With r²SCAN, we obtain for Mn7S3Te4 in Imm2 (remark: not the ground state) a magnetic moment per atom of 2.5 μB/atom. With r²SCAN+SOC, we obtain for electrons in the conduction band of tetragonal Li₆WN₄ (lithium nitridotungstate) in P4₂/nmc, tetragonal a maximum power factor per unit relaxation time (PF/τ) at 300 K of 11 ×10¹⁰ W/(m K² s), a maximum power factor per unit relaxation time (PF/τ) at 600 K of 29 ×10¹⁰ W/(m K² s) and a maximum power factor per unit relaxation time (PF/τ) at 900 K of 38 ×10¹⁰ W/(m K² s). With GGA-PBEsol, we obtain for orthorhombic Zn₂HfO₄ in Cmmm, orthorhombic a mean atomic volume of 12 Å^3/atom. With r²SCAN, we obtain for monoclinic La₃Ni₂Si₄ in C2/m, monoclinic a ħω_p (intraband, unscreened) of 3.17 eV, a minimum principal-axis bare plasma energy ħω_p,min of 2.15 eV, a lowest-energy plasmon of 14.17 eV, a solar absorptance α_s (opaque) of 46 %, a visible transmittance T_vis at a film thickness of 10 nm of 29 % and a hyperbolic bandwidth of 0.00 eV. Calculations on chalcopyrite MgGeAs₂(110)/tetragonal AgInS₂(110) with r²SCAN+rVV10 with dielectric-dependent hybrid r²SCAN band edges (remark: not checked against measurements) yield a valence-band offset (film minus the substrate) of 0.73 eV and a conduction-band offset (film minus the substrate) of 0.66 eV. With HSE, we obtain for orthorhombic BaGa₂Se₄ in Cccm, orthorhombic a theoretical band gap of 2.8 eV. With r²SCAN+U, we obtain for monoclinic Ba₂CuMn₂F₁₄ in C2/c, monoclinic a V_zz(Ba) of -7.65 ×10²¹ V/m², a Ba-site field-gradient asymmetry parameter of 0.67, a Ba NQCC (absolute value) of 43.7 MHz, a highest-frequency Ba NQR line of 23.4 MHz, a V_zz(Cu) of 16.4 ×10²¹ V/m² and a Cu-site field-gradient asymmetry parameter of 0.72. With r²SCAN, we obtain for monoclinic Ba₇Sc₇F₃₄ in C2/m, monoclinic an energy above hull (E_hull) of 40 meV/atom, a cohesive energy of the solid of 5.71 eV per atom and a density of 4.12 g/cc. Calculations on orthorhombic SrMg₅Ga₂ in Immm, orthorhombic with r²SCAN (remark: metallic, and in good metals electrons carry most of the heat) yield a Pugh ratio (K/G) of 1.56, a longitudinal speed of sound of 5.03 km/s, a v_t of 2.95 km/s, a Debye sound velocity v_D of 3.28 km/s, a T_Debye of 338 K and a minimum lattice thermal conductivity of 0.73 W/(m K). Calculations on tetragonal LaPdAl₃ in I-4m2, tetragonal with r²SCAN yield a position of the reflectivity dip of 680 nm and a dip reflectance of 48 %. With HSE, we obtain for a complex of the hydrogen interstitial and a silicon-for-germanium substitution (Hᵢ–Si_Ge) in quartz-type germanium(IV) oxide an E_bind (isolated defects minus complex) for Si_Ge× + Hᵢ• → (Si_Ge-Hᵢ)• of -0.05 eV. With r²SCAN, we obtain for orthorhombic DyIrSi in Pnma, orthorhombic a mean Dy on-site force constant of 149 N/m, a mean Ir on-site force constant of 151 N/m and a mean Si on-site force constant of 161 N/m.